First-principles data

SrAgAl4Si2 (R-3m, no. 166) was studied in r2SCAN, where its bulk modulus B0 equals 71 GPa.
Pd6GeSi2 (P-62m, no. 189) was studied in r2SCAN, where its bulk modulus B0 equals 180 GPa.
SrCoAuP (P4/nmm) was studied in r2SCAN, where its bulk modulus B0 equals 81 GPa.
Within PBEsol, Ca3MgC (Pm-3m, no. 221) is found to have a bulk modulus B0 of 39 GPa.
Within r2SCAN, HfRhIrPt (Pmmm, no. 47) is found to have a bulk modulus B0 of 266 GPa.
La6SiAs2Te3 (C2/m, no. 12) was studied in r2SCAN+rVV10, where its bulk modulus B0 equals 64 GPa.
Ni3Pt4Al2 (C2/m) was studied in r2SCAN, where its bulk modulus B0 equals 218 GPa.
Within r2SCAN, CrMnCoSi (F-43m, no. 216) is found to have a bulk modulus B0 of 145 GPa.
Within PBEsol, Mn2GeC (P6_3/mmc, no. 194) is found to have a bulk modulus B0 of 206 GPa.
CaRu2Si2 (I4/mmm, no. 139) was studied in r2SCAN, where its bulk modulus B0 equals 125 GPa.
CaVNiAs2 (I-4m2, no. 119) was studied in r2SCAN, where its bulk modulus B0 equals 72 GPa.
Sc3Zn4In2 (C2/m, no. 12) was studied in r2SCAN, where its bulk modulus B0 equals 79 GPa.
Y4BiAs2Te (P2/m) was studied in r2SCAN+rVV10, where its bulk modulus B0 equals 74 GPa.
V10Ga6C (P-31m, no. 162) was studied in r2SCAN, where its bulk modulus B0 equals 161 GPa.
Within PBEsol+U+D3(BJ)-ATM, LuScCu2O2S2 (P4mm, no. 99) is found to have a bulk modulus B0 of 114 GPa.
MnCrS4 (C2/m, no. 12) was studied in r2SCAN+rVV10, where its bulk modulus B0 equals 50 GPa.